Calculated properties

Q: What does r2SCAN+rVV10 give for C$_4$H$_{12}$N$_2$S$_2$Zn (space group C2/c)?
A: The Zn quadrupolar coupling constant C$_Q$ (absolute value) is 13.6 MHz, the highest-frequency Zn NQR line is 4.04 MHz, the EFG tensor eigenvalue V$_{zz}$ for S is 20.0 ×10²¹ V/m², the EFG asymmetry (S) is 0.48, the S quadrupolar coupling constant C$_Q$ (absolute value) is 33.6 MHz and the highest-frequency S NQR line is 17.4 MHz.

Q: What does DFT-r2SCAN give for ScSn$_4$V$_6$ (space group R$\bar{3}$m)?
A: The V quadrupolar coupling constant C$_Q$ (absolute value) is 6.10 MHz and the highest-frequency V NQR line is 1.30 MHz.

Q: What does DFT-r2SCAN give for CaMg$_4$Sn$_2$ (space group P4$_2$/mnm)?
A: The Mg quadrupolar coupling constant C$_Q$ (absolute value) is 3.54 MHz, the highest-frequency Mg NQR line is 1.00 MHz, the EFG tensor eigenvalue V$_{zz}$ for Sn is 7.23 ×10²¹ V/m² and the EFG asymmetry (Sn) is 0.53.

Q: What does DFT-r2SCAN give for Ge$_6$V$_6$Zr (space group P6/mmm)?
A: The V quadrupolar coupling constant C$_Q$ (absolute value) is 7.75 MHz and the highest-frequency V NQR line is 1.58 MHz.

Q: What does DFT-r2SCAN give for Sr2Pd4AsP3 (space group P-4m2)?
A: The As quadrupolar coupling constant C$_Q$ (absolute value) is 108 MHz and the highest-frequency As NQR line is 54.1 MHz.

Q: What does DFT-r2SCAN give for Hf$_3$N$_2$Zn (space group P6$_3$/mmc)?
A: The N quadrupolar coupling constant C$_Q$ (absolute value) is 0.121 MHz and the highest-frequency N NQR line is 0.090 MHz.

Q: What does DFT-r2SCAN give for Ca$_2$F$_6$Zn (space group P2$_1$/c)?
A: The Zn quadrupolar coupling constant C$_Q$ (absolute value) is 8.13 MHz and the highest-frequency Zn NQR line is 2.16 MHz.

Task: estimate the DFT-r2SCAN result for BaScIn (space group P4/nmm).
Answer: Sc quadrupolar coupling constant C$_Q$ (absolute value) 12.2 MHz, highest-frequency Sc NQR line 2.62 MHz, EFG tensor eigenvalue V$_{zz}$ for In 8.21 ×10²¹ V/m², EFG asymmetry (In) 0.00, In quadrupolar coupling constant C$_Q$ (absolute value) 153 MHz and highest-frequency In NQR line 25.5 MHz

Q: What does DFT-r2SCAN give for TaNi2Ir (space group P4/mmm)?
A: The Ni quadrupolar coupling constant C$_Q$ (absolute value) is 11.6 MHz and the highest-frequency Ni NQR line is 6.23 MHz.

Task: estimate the DFT-r2SCAN result for CuSnZr (space group Pnma).
Answer: Cu quadrupolar coupling constant C$_Q$ (absolute value) 7.15 MHz, highest-frequency Cu NQR line 3.90 MHz, EFG tensor eigenvalue V$_{zz}$ for Sn 8.17 ×10²¹ V/m² and EFG asymmetry (Sn) 0.10

Q: What does DFT-r2SCAN give for RuScTi$_2$ (space group Immm)?
A: The Ti quadrupolar coupling constant C$_Q$ (absolute value) is 17.1 MHz, the highest-frequency Ti NQR line is 3.46 MHz, the EFG tensor eigenvalue V$_{zz}$ for Ru is 6.52 ×10²¹ V/m², the EFG asymmetry (Ru) is 0.17, the Ru quadrupolar coupling constant C$_Q$ (absolute value) is 72.5 MHz and the highest-frequency Ru NQR line is 21.6 MHz.

Q: What does DFT-r2SCAN give for ZrCrB4 (space group Cmmm)?
A: The Cr quadrupolar coupling constant C$_Q$ (absolute value) is 6.61 MHz and the highest-frequency Cr NQR line is 3.52 MHz.

Q: What does DFT-r2SCAN give for AlTiZn$_2$ (space group P4/mmm)?
A: The Zn quadrupolar coupling constant C$_Q$ (absolute value) is 12.9 MHz, the highest-frequency Zn NQR line is 3.82 MHz, the EFG tensor eigenvalue V$_{zz}$ for Al is 2.66 ×10²¹ V/m², the EFG asymmetry (Al) is 0.00, the Al quadrupolar coupling constant C$_Q$ (absolute value) is 9.42 MHz and the highest-frequency Al NQR line is 2.83 MHz.

Task: estimate the r2SCAN+rVV10 result for MgZnTe2 (space group R3m).
Answer: Zn quadrupolar coupling constant C$_Q$ (absolute value) 0.959 MHz and highest-frequency Zn NQR line 0.288 MHz

Q: What does DFT-r2SCAN give for MnNi$_5$S (space group P4/mmm)?
A: The S quadrupolar coupling constant C$_Q$ (absolute value) is 2.75 MHz and the highest-frequency S NQR line is 1.38 MHz.

Q: What does r2SCAN+U give for clinopyroxene Ge$_2$MnNaO$_6$?
A: The Mn quadrupolar coupling constant C$_Q$ (absolute value) is 29.6 MHz, the highest-frequency Mn NQR line is 8.59 MHz, the EFG tensor eigenvalue V$_{zz}$ for Ge is -6.79 ×10²¹ V/m², the EFG asymmetry (Ge) is 0.18, the Ge quadrupolar coupling constant C$_Q$ (absolute value) is 32.2 MHz and the highest-frequency Ge NQR line is 5.35 MHz.